DFT results

Q: What does r2SCAN give for hafnium-site tungsten adjacent to a hafnium vacancy defect in monoclinic HfO2 (remark: W_Hf–v_Hf(-4) may not be converged; W_Hf–v_Hf can rearrange into a lower defect)?
A: The (-4/-3) charge transition level above the VBM is 3.89 eV.